Ag3Zn2 [I4/mmm]
functional: r2SCAN meta-GGA
remark: metallic, and in good metals electrons carry most of the heat
bulk over shear modulus: 4.63
longitudinal sound speed: 3.78 km/s
transverse sound speed: 1.55 km/s
mean sound speed: 1.75 km/s
Debye temperature: 208 K
minimum lattice thermal conductivity: 0.61 W/(m K)

Ag2Hg2Te3O12 [P21/c]
functional: r2SCAN meta-GGA
bulk over shear modulus: 2.53
longitudinal sound speed: 3.88 km/s
transverse sound speed: 1.97 km/s
mean sound speed: 2.21 km/s
Debye temperature: 274 K
minimum lattice thermal conductivity: 0.75 W/(m K)

MgPd5Sb [P4/mmm]
functional: r2SCAN meta-GGA
remark: metallic, and in good metals electrons carry most of the heat
bulk over shear modulus: 2.72
longitudinal sound speed: 4.67 km/s
transverse sound speed: 2.32 km/s
mean sound speed: 2.61 km/s
Debye temperature: 303 K
minimum lattice thermal conductivity: 0.79 W/(m K)

MnCrTi(PO4)3 [R3c]
functional: r²SCAN+U
bulk over shear modulus: 2.19
longitudinal sound speed: 8.43 km/s
transverse sound speed: 4.49 km/s
mean sound speed: 5.02 km/s
Debye temperature: 649 K
minimum lattice thermal conductivity: 1.8 W/(m K)

ScMgRh4Ga2 [P4/mmm]
functional: r2SCAN meta-GGA
remark: metallic, and in good metals electrons carry most of the heat
bulk over shear modulus: 2.00
longitudinal sound speed: 5.74 km/s
transverse sound speed: 3.14 km/s
mean sound speed: 3.50 km/s
Debye temperature: 430 K
minimum lattice thermal conductivity: 1.1 W/(m K)

ScMgFe4 [F-43m]
functional: r2SCAN meta-GGA
remark: metallic, and in good metals electrons carry most of the heat
bulk over shear modulus: 1.76
longitudinal sound speed: 5.78 km/s
transverse sound speed: 3.29 km/s
mean sound speed: 3.66 km/s
Debye temperature: 445 K
minimum lattice thermal conductivity: 1.1 W/(m K)

Ca2NiRh4Sb3 [P-4m2]
functional: r2SCAN meta-GGA
remark: metallic, and in good metals electrons carry most of the heat
bulk over shear modulus: 3.71
longitudinal sound speed: 4.53 km/s
transverse sound speed: 2.02 km/s
mean sound speed: 2.28 km/s
Debye temperature: 251 K
minimum lattice thermal conductivity: 0.65 W/(m K)

NiZn5 [P-62m]
functional: r2SCAN meta-GGA
remark: metallic, and in good metals electrons carry most of the heat
bulk over shear modulus: 2.51
longitudinal sound speed: 4.73 km/s
transverse sound speed: 2.41 km/s
mean sound speed: 2.70 km/s
Debye temperature: 342 K
minimum lattice thermal conductivity: 0.96 W/(m K)